DFT-r2SCAN run on intermetallic CoRu [#51] finished: width of hyperbolic range = 0.00 eV, mean interband ε2 from 800 to 2500 nm = 82
r2SCAN+rVV10 run on InGa5As4 [R3m] finished: width of hyperbolic range = 0.44 eV, mean interband ε2 from 800 to 2500 nm = 4.0